DFT results

With r2SCAN meta-GGA, we obtain for YHf₂Ga₄ (space group I4/mmm, no. 139) a position of the reflectivity dip of 620 nm and a reflectance at the dip of 43 %.
Calculations on La₃O₃S (space group R3̄, no. 148) with GW (G0W0 from r²SCAN) yield a computed E_g (direct) of 1.32 eV, a VBM quasiparticle weight Z of 0.69, a CBM quasiparticle weight Z of 0.75, a computed band gap including spin-orbit coupling of 1.14 eV and a computed E_g^dir (with SOC) of 1.33 eV.
Calculations on LiH₂Cl (space group Amm2, no. 38) with r²SCAN+rVV10 yield a m*_e (∥ layers) of 0.95 mₑ, a conduction-band density-of-states effective mass of 1.7 mₑ, a conduction band effective density of states N_c at 300 K of 5.4e+19 cm⁻³, an energy separation to the next conduction band of 1.65 eV, a m_h of 6.5 mₑ and a m_h* (∥ layers) of 8.5 mₑ.
With r2SCAN meta-GGA, we obtain for barium zincate (BaZnO₂) (space group P3₁21, no. 152) a crystal density of 5.80 g/cm^3, a formation energy ΔE_cp relative to the most competing phases of -11 meV/atom and an E_coh per atom of 4.56 eV atom⁻¹.
Calculations on Ba2Cu2RhO6 (space group C2/m) with r²SCAN+U yield a Cu–O nearest-neighbor distance of 1.84 Å, a Rh–O nearest-neighbor distance of 1.96 Å and a Ba–O nearest-neighbor distance of 2.66 Å.
Calculations on Cu₂FeInS₄ (space group I4̄2m, no. 121) with r2SCAN meta-GGA yield a largest on-site spin moment (sphere-integrated) of 3.50 Bohr magnetons.
With DFT (PBEsol), we obtain for a tungsten atom occupying a cobalt lattice site (W_Co) in D019 MoCo₃ (1 in 18) a substitution energy of 1.2 eV.
With r2SCAN meta-GGA, we obtain for tetragonal zirconium oxysulfide (space group P4/nmm, no. 129) a largest eigenvalue of κ_lat (r2SCAN, phonon BTE, T = 300 K) of 19.01 W/mK.
Calculations on BaSrY₂O₅ (space group P1̄, no. 2) (+0.75% biaxial strain in the (001) plane) with r2SCAN meta-GGA yield a computed VBM–CBM gap of 3.6 eV.
Calculations on Sc₄SnSbN (space group Cmcm, no. 63) with r2SCAN meta-GGA yield a Sb 5s orbital occupancy per atom of 1.6, an occupied Sb 5s band center relative to the Fermi level of -10.33 eV, a Sb 5p orbital occupancy per atom of 4.0, an occupied Sb 5p band center relative to the Fermi level of -3.45 eV, a N 2p orbital occupancy per atom of 4.2 and an occupied N 2p band center relative to the Fermi level of -4.59 eV.
Calculations on PbZn₆In₈Se₂₀ (space group I4̄, no. 82) with r²SCAN+rVV10 yield a crystal density of 5.53 g/cm^3, a formation energy ΔE_cp relative to the most competing phases of 39 meV/atom and an E_coh per atom of 3.21 eV atom⁻¹.
Calculations on Ba3OTe2 (space group Pnma) with HSE06 hybrid DFT yield a computed E_g (direct) of 2.46 eV, a computed band gap including spin-orbit coupling of 2.29 eV and a computed E_g^dir (with SOC) of 2.29 eV.
With r2SCAN meta-GGA, we obtain for the (201) surface of BeAl4Te7 (space group C2) a surface energy γ of 0.4 J/m².
With r²SCAN+rVV10, we obtain for ruthenium(0001) (P6₃/mmc) on a lanthanum oxide (0001) (P3̄m1) substrate (remark: this method failed a lab check: work of separation) an ideal work of separation (W_sep) of 1.36 J/m².
Calculations on InMgTiCl6 (space group P312) with PBEsol+U+SOC yield a maximum site-projected spin moment of 0.863 Bohr magnetons and a magnitude of the largest atomic orbital magnetic moment of 0.044 Bohr magnetons.
With r2SCAN meta-GGA, we obtain for Mg₂Au(111) surface (space group I4/mcm, no. 140) a surface energy γ of 1.0 J/m².